Formula & Space group & Method & Result \\
\hline
CrAsO$_{4}$ & P$\bar{4}$2$_{1}$m & r2SCAN+U & D$_{calc}$ 5.54 g/cm3; energy relative to the most stable decomposition products -44 meV atom⁻¹ \\
KLaS2 & R-3m & r²SCAN & D$_{calc}$ 3.45 g/cm3; E$_{coh}$ per atom 4.87 eV per atom \\
3R-ZrCl2 & R3m & r²SCAN & D$_{calc}$ 3.98 g/cm3; energy relative to the most stable decomposition products -80 meV atom⁻¹; E$_{coh}$ per atom 4.72 eV per atom \\
Li$_{3}$IBr$_{2}$ & Cmc2$_{1}$ & r²SCAN & D$_{calc}$ 3.09 g/cm3; energy relative to the most stable decomposition products 4 meV atom⁻¹; E$_{coh}$ per atom 3.06 eV per atom \\
Ba2Pd2Hg & Immm & r2SCAN+rVV10 & D$_{calc}$ 8.45 g/cm3; energy relative to the most stable decomposition products 50 meV atom⁻¹; E$_{coh}$ per atom 3.40 eV per atom; electronic density of states at the Fermi level N(E$_{F}$) 0.71 per eV per atom \\
B2 VRu & Pm-3m & r²SCAN & D$_{calc}$ 9.38 g/cm3; E$_{coh}$ per atom 5.80 eV per atom; electronic density of states at the Fermi level N(E$_{F}$) 0.97 per eV per atom \\
SbSiTe3 & R-3 & r2SCAN+rVV10 & D$_{calc}$ 5.43 g/cm3; energy relative to the most stable decomposition products -38 meV atom⁻¹; E$_{coh}$ per atom 3.14 eV per atom \\
Sr$_{3}$BaAs$_{2}$ & P$\bar{3}$m1 & r²SCAN & D$_{calc}$ 3.20 g/cm3; energy relative to the most stable decomposition products 81 meV atom⁻¹; E$_{coh}$ per atom 3.25 eV per atom; electronic density of states at the Fermi level N(E$_{F}$) 0.49 per eV per atom \\
Ga$_{6}$Np & P4/nbm & GGA-PBE & D$_{calc}$ 8.02 g/cm3; energy relative to the most stable decomposition products 47 meV atom⁻¹; E$_{coh}$ per atom 3.09 eV per atom; electronic density of states at the Fermi level N(E$_{F}$) 1.18 per eV per atom \\
Ti$_{5}$MgRb$_{2}$O$_{12}$ & Imm2 & r2SCAN+rVV10 & D$_{calc}$ 3.79 g/cm3; energy relative to the most stable decomposition products 14 meV atom⁻¹; E$_{coh}$ per atom 6.29 eV per atom \\
PbCsPS$_{4}$ & Pnma & GGA-PBEsol & D$_{calc}$ 4.30 g/cm3 \\
ZrAlTe & P4/nmm & r2SCAN+rVV10 & D$_{calc}$ 6.12 g/cm3; energy relative to the most stable decomposition products 135 meV atom⁻¹; E$_{coh}$ per atom 4.78 eV per atom; electronic density of states at the Fermi level N(E$_{F}$) 0.44 per eV per atom \\